Computed values

tetragonal Ir5NiLa8 (I-4, #82) | DFT-r2SCAN | V/N: 25.9 Å³ per atom
tetragonal CuLaAs2 (P4/nmm, #129) | DFT-r2SCAN | wavelength of the dip in reflectivity: 630 nm | R at the reflectance dip: 38 %